[hybrid DFT (HSE06)] Cr2(PO4)(P2O7) (C2/c): total spin moment = 5.00 μB per formula unit